Computed values

crystal, space group, theory, result
Ni5Pt3Al2, Pm, DFT (PBEsol), unit cell volume (10 atoms) 123.9 Å³
Ta2VFe, Fm-3m, DFT (PBEsol), conventional cell volume (16 atoms) 229.4 Å³